DFT results

| crystal | space group | case | functional | result |
|---|---|---|---|---|
| Ga5As2PS3 | Pmm2, #25 | - | r²SCAN + SOC | intrinsic Seebeck coefficient at 900 K -522 μV K⁻¹ |
| Ba3Nb4O12 (barium niobium oxide) | Im-3m, #229 | - | r²SCAN with the coupling to phonons | Sommerfeld constant from r2SCAN with any spin-orbit coupling correction included 10.89 mJ/(mol K²) |
| MgLaSn intermetallic | I4/mmm, #139 | (100) facet, 9.1 Å thick | HISS | theoretical band gap 0.00 eV |
| Zr2Ni2Sn intermetallic | Cmmm, #65 | (010) plane strained biaxially by -0.75% | PBEsol+DMFT | largest local d moment surviving at long times in the paramagnet 0.041 μ_B; max. d-shell μ_inst 1.036 μ_B; quasiparticle mass enhancement factor m*/mb 1.092 |